First-principles data

- Li$_{10}$Lu$_{10}$O$_{19}$ in C2, #5: r²SCAN, harmonic edge wavenumber ratio ν$_{high}$/ν$_{low}$ for the first gap in the r2SCAN lattice vibration spectrum (1 in the absence of a gap) 1, phonon zero-point energy computed with the r2SCAN functional 55.0 meV atom⁻¹, S$_{vib}$(298 K, r2SCAN) 901 J/(mol K)
- MgSn$_{2}$O$_{5}$ in C2/c, #15: r²SCAN, harmonic edge wavenumber ratio ν$_{high}$/ν$_{low}$ for the first gap in the r2SCAN lattice vibration spectrum (1 in the absence of a gap) 1, phonon zero-point energy computed with the r2SCAN functional 70.4 meV atom⁻¹, S$_{vib}$(298 K, r2SCAN) 139.2 J/(mol K)
- ZnSiN2 in I-42d: r²SCAN, harmonic edge wavenumber ratio ν$_{high}$/ν$_{low}$ for the first gap in the r2SCAN lattice vibration spectrum (1 in the absence of a gap) 1.06, phonon zero-point energy computed with the r2SCAN functional 93.5 meV atom⁻¹, S$_{vib}$(298 K, r2SCAN) 53.6 J/(mol K)
- Ba$_{7}$In$_{4}$HfTa$_{4}$O$_{24}$ in R3m, #160: r²SCAN, harmonic edge wavenumber ratio ν$_{high}$/ν$_{low}$ for the first gap in the r2SCAN lattice vibration spectrum (1 in the absence of a gap) 1.09, phonon zero-point energy computed with the r2SCAN functional 53.6 meV atom⁻¹, S$_{vib}$(298 K, r2SCAN) 1012 J/(mol K)
- KBa$_{5}$Po(BO$_{3}$)$_{3}$ in I4/mcm, #140: r²SCAN, harmonic edge wavenumber ratio ν$_{high}$/ν$_{low}$ for the first gap in the r2SCAN lattice vibration spectrum (1 in the absence of a gap) 1.87, phonon zero-point energy computed with the r2SCAN functional 68.3 meV atom⁻¹, S$_{vib}$(298 K, r2SCAN) 534 J/(mol K)
- SrMgBiH in P4/nmm, element: H: r²SCAN, harmonic edge wavenumber ratio ν$_{high}$/ν$_{low}$ for the first gap in the r2SCAN lattice vibration spectrum (1 in the absence of a gap) 1.23, phonon zero-point energy computed with the r2SCAN functional 53.2 meV atom⁻¹, S$_{vib}$(298 K, r2SCAN) 128.0 J/(mol K), r2SCAN H-projected mean phonon frequency ⟨ω⟩ 758 1/cm, r²SCAN average force constant of hydrogen 34 N/m, single-axis r.m.s. atomic displacement √⟨u²⟩ of H at T = 0 K (r2SCAN meta-GGA) 0.1505 angstrom
- LaBi$_{2}$O$_{4}$Cl in P4/mmm, #123: r²SCAN, harmonic edge wavenumber ratio ν$_{high}$/ν$_{low}$ for the first gap in the r2SCAN lattice vibration spectrum (1 in the absence of a gap) 1, phonon zero-point energy computed with the r2SCAN functional 45.0 meV atom⁻¹, S$_{vib}$(298 K, r2SCAN) 229.6 J/(mol K)
- aluminum chloride (AlCl3) in Fddd, #70: r²SCAN, harmonic edge wavenumber ratio ν$_{high}$/ν$_{low}$ for the first gap in the r2SCAN lattice vibration spectrum (1 in the absence of a gap) 1, phonon zero-point energy computed with the r2SCAN functional 42.5 meV atom⁻¹, S$_{vib}$(298 K, r2SCAN) 109.2 J/(mol K) [experimental value: AlCl3 (CrCl3 type): standard entropy 111 J/(mol K) (298 K)]
- Sc$_{3}$Se$_{2}$S$_{2}$ in C2/m, #12: r²SCAN+rVV10, harmonic edge wavenumber ratio ν$_{high}$/ν$_{low}$ for the first gap in the r2SCAN lattice vibration spectrum (1 in the absence of a gap) 1.04, phonon zero-point energy computed with the r2SCAN functional 37.5 meV atom⁻¹, S$_{vib}$(298 K, r2SCAN) 201.6 J/(mol K)
- Zr$_{2}$Te in Pnma, #62, element: Te: r²SCAN, harmonic edge wavenumber ratio ν$_{high}$/ν$_{low}$ for the first gap in the r2SCAN lattice vibration spectrum (1 in the absence of a gap) 1, phonon zero-point energy computed with the r2SCAN functional 27.3 meV atom⁻¹, S$_{vib}$(298 K, r2SCAN) 106.8 J/(mol K), r2SCAN Te-projected mean phonon frequency ⟨ω⟩ 140 1/cm, r²SCAN average force constant of tellurium 168 N/m, single-axis r.m.s. atomic displacement √⟨u²⟩ of Te at T = 0 K (r2SCAN meta-GGA) 0.0334 angstrom
- Ti$_{2}$CN in R$\bar{3}$m, #166: r²SCAN, harmonic edge wavenumber ratio ν$_{high}$/ν$_{low}$ for the first gap in the r2SCAN lattice vibration spectrum (1 in the absence of a gap) 1.1, phonon zero-point energy computed with the r2SCAN functional 78.6 meV atom⁻¹, S$_{vib}$(298 K, r2SCAN) 54.8 J/(mol K), volumetric heat capacity at 298 K in the harmonic approximation (r2SCAN) 2.986 MJ/(m³·K)
- MgHf$_{3}$N$_{4}$ in Pm$\bar{3}$m, #221: r²SCAN, harmonic edge wavenumber ratio ν$_{high}$/ν$_{low}$ for the first gap in the r2SCAN lattice vibration spectrum (1 in the absence of a gap) 1.54, phonon zero-point energy computed with the r2SCAN functional 65.2 meV atom⁻¹, S$_{vib}$(298 K, r2SCAN) 156.0 J/(mol K)
- FeSi-type osmium monosilicide (OsSi): r²SCAN, harmonic edge wavenumber ratio ν$_{high}$/ν$_{low}$ for the first gap in the r2SCAN lattice vibration spectrum (1 in the absence of a gap) 1.3, phonon zero-point energy computed with the r2SCAN functional 48.2 meV atom⁻¹, S$_{vib}$(298 K, r2SCAN) 50.0 J/(mol K)
- Mg$_{2}$CdSeS$_{2}$ in Cmc2$_{1}$, #36: r²SCAN+rVV10, harmonic edge wavenumber ratio ν$_{high}$/ν$_{low}$ for the first gap in the r2SCAN lattice vibration spectrum (1 in the absence of a gap) 1.03, phonon zero-point energy computed with the r2SCAN functional 38.4 meV atom⁻¹, S$_{vib}$(298 K, r2SCAN) 186.6 J/(mol K)
- TaReSi in P$\bar{6}$2m, #189: r²SCAN+rVV10, harmonic edge wavenumber ratio ν$_{high}$/ν$_{low}$ for the first gap in the r2SCAN lattice vibration spectrum (1 in the absence of a gap) 1.73, phonon zero-point energy computed with the r2SCAN functional 40.8 meV atom⁻¹, S$_{vib}$(298 K, r2SCAN) 89.7 J/(mol K)
- ScOBr in R-3m: r²SCAN+D4, harmonic edge wavenumber ratio ν$_{high}$/ν$_{low}$ for the first gap in the r2SCAN lattice vibration spectrum (1 in the absence of a gap) 1, phonon zero-point energy computed with the r2SCAN functional 51.4 meV atom⁻¹, S$_{vib}$(298 K, r2SCAN) 72.9 J/(mol K)
- Cu$_{2}$ZnSiTe$_{2}$S$_{2}$ in Fmm2, #42: r²SCAN, harmonic edge wavenumber ratio ν$_{high}$/ν$_{low}$ for the first gap in the r2SCAN lattice vibration spectrum (1 in the absence of a gap) 1.17, phonon zero-point energy computed with the r2SCAN functional 34.0 meV atom⁻¹, S$_{vib}$(298 K, r2SCAN) 272.8 J/(mol K)
- Ir$_{2}$GaAl in P4/mmm, #123: r²SCAN, harmonic edge wavenumber ratio ν$_{high}$/ν$_{low}$ for the first gap in the r2SCAN lattice vibration spectrum (1 in the absence of a gap) 1.13, phonon zero-point energy computed with the r2SCAN functional 34.5 meV atom⁻¹, S$_{vib}$(298 K, r2SCAN) 126.8 J/(mol K)
- Ag$_{2}$HgGeTeS$_{3}$ in P1, #1, element: Ge: r²SCAN+rVV10, harmonic edge wavenumber ratio ν$_{high}$/ν$_{low}$ for the first gap in the r2SCAN lattice vibration spectrum (1 in the absence of a gap) 1.08, phonon zero-point energy computed with the r2SCAN functional 28.7 meV atom⁻¹, S$_{vib}$(298 K, r2SCAN) 330.4 J/(mol K), r2SCAN Ge-projected mean phonon frequency ⟨ω⟩ 196 1/cm, r²SCAN average force constant of germanium 217 N/m, single-axis r.m.s. atomic displacement √⟨u²⟩ of Ge at T = 0 K (r2SCAN meta-GGA) 0.0435 angstrom
- LaCuAl$_{3}$ in I4mm, #107: r²SCAN, harmonic edge wavenumber ratio ν$_{high}$/ν$_{low}$ for the first gap in the r2SCAN lattice vibration spectrum (1 in the absence of a gap) 1.07, phonon zero-point energy computed with the r2SCAN functional 37.5 meV atom⁻¹, S$_{vib}$(298 K, r2SCAN) 146.0 J/(mol K)
- HfNb$_{2}$Cu in C2/m, #12: r²SCAN, harmonic edge wavenumber ratio ν$_{high}$/ν$_{low}$ for the first gap in the r2SCAN lattice vibration spectrum (1 in the absence of a gap) 1, phonon zero-point energy computed with the r2SCAN functional 25.5 meV atom⁻¹, S$_{vib}$(298 K, r2SCAN) 149.2 J/(mol K)
- Mg2GaSbN4 in Pc: r²SCAN, harmonic edge wavenumber ratio ν$_{high}$/ν$_{low}$ for the first gap in the r2SCAN lattice vibration spectrum (1 in the absence of a gap) 1.16, phonon zero-point energy computed with the r2SCAN functional 76.3 meV atom⁻¹, S$_{vib}$(298 K, r2SCAN) 128.0 J/(mol K)
- BaLa$_{3}$Ga$_{4}$ in Pmmn, #59: r²SCAN+rVV10, harmonic edge wavenumber ratio ν$_{high}$/ν$_{low}$ for the first gap in the r2SCAN lattice vibration spectrum (1 in the absence of a gap) 1.14, phonon zero-point energy computed with the r2SCAN functional 18.8 meV atom⁻¹, S$_{vib}$(298 K, r2SCAN) 362.4 J/(mol K)
- magnesite (magnesium carbonate) (MgCO3) in R$\bar{3}$c, #167: r²SCAN, harmonic edge wavenumber ratio ν$_{high}$/ν$_{low}$ for the first gap in the r2SCAN lattice vibration spectrum (1 in the absence of a gap) 1.48, phonon zero-point energy computed with the r2SCAN functional 111.6 meV atom⁻¹, S$_{vib}$(298 K, r2SCAN) 64.0 J/(mol K) [experimental value: standard entropy 65.7 J/(mol K) (magnesite, 298.15 K)]